Within VASP (PBE), Ag on Ag(100) at −2% strain, at 290 K and 3 ML/s is found to have a step-down diffusion barrier of 0.560 eV, a log₁₀ of the island number density in cm⁻² of 12.74, an exposed seed area fraction after 1 ML of deposition of 30.7 % and a fraction of atoms exchanged into the seed layer of 0.0 %.